r2SCAN+U run on Cu2FeIrO4 [P-3m1, trigonal] finished: energy above hull = 114 meV/atom, density = 7.67 g/cm³, formation energy with spin-orbit coupling = -0.946 eV/atom
r2SCAN+U+rVV10 run on AgBr8Fe2 [C2/m, monoclinic] finished: energy above hull = 65 meV/atom, density = 4.29 g/cm³
r2SCAN+U run on B7FMn3O13 boracite, evaluated at temperature T = 300 K finished: cubic forces at classical thermal displacements percent of harmonic = 10, four phonon percent of heat carrying phonons scattering = 4, tunnelling percent of conductivity = 6
LDA run on As2Se3 [C2/m], Sc substituting for As (6-fold site), 1 in 12 (remark: doubtful: it includes the strain energy of another functional's geometry) finished: substitution energy = -3.9 eV